Simulation summary

## NiZnAsBr in Pmmn
r2SCAN+rVV10 results
magnetic moment per formula unit: 0.00 μB